Computed values

r2SCAN+U+rVV10 predicts that Cs3Cu2CdBr9 in P-3m1 has an EFG tensor eigenvalue V_zz for Cu of -0.13 ×10²¹ V/m², an electric field gradient asymmetry η at the copper nucleus of 0.00, an absolute value of eQV_zz/h at the copper nucleus of 0.684 MHz, a Cu NQR frequency ν_NQR (highest line) of 0.342 MHz, an EFG tensor eigenvalue V_zz for Cd of -0.65 ×10²¹ V/m² and an electric field gradient asymmetry η at the cadmium nucleus of 0.00.

r²SCAN gives Y2Ag5 in Ibam a real relative permittivity (n² − k²) at 633 nm of -7.2 and a dielectric loss factor ε″ at 633 nm wavelength of 11.

r²SCAN gives Rb2Pu3O8(TeO3)2 in P-1 a m_e* at 8° from the (100) plane normal of 29 m_0.

SCAN+rVV10 predicts that ZrSnS3Te in P3m1 has an E_form of -1.00 eV per atom.

r2SCAN+rVV10 gives Cs4La3YS8 in R-3m a formation energy relative to the convex hull of 10 meV/atom, an atomisation energy per atom of 4.98 eV per atom and a theoretical density of 4.28 g/cm³.

r2SCAN with HSE06 band edges gives the H interstitial in La3CuO2S3 in Pnma a (+/−) charge transition level above the VBM of 1.18 eV and a (+/−) charge transition level below the CBM of 0.65 eV.

r²SCAN predicts that In substituting for Ge in a sheet of SnGeTe3 (1 in 6) has a work function Φ of 4.99 eV.

r²SCAN predicts that CaPdPtIn5 in Imm2 has an E_form of -0.54 eV per atom.

optPBE-vdW gives Ti2GaSn in I-4m2 a volume of 18.0 Å^3/atom.

r²SCAN predicts that LaNi2Cu9 in I4_1/amd has a volume of 13.4 Å^3/atom.

r²SCAN gives LuS2 in C2/m (remark: without LO-TO splitting) a highest optical phonon frequency at Γ of 525 cm⁻¹.

r2SCAN shifted to the HSE06 gap gives Ba2CeAg5S6 in C2/m a long-wavelength refractive index of 2.35, an ε_inf of 5.51, a RI at 589 nm of 2.45, a double refraction at long wavelengths of 0.068, a birefringence at a wavelength of 589 nm of 0.077 and an E_onset (direct absorption, α = 1/μm) of 3.53 eV.